HfTa<sub>2</sub>Te<sub>6</sub> in C2/m by r2SCAN+rVV10 → compression modulus 31 GPa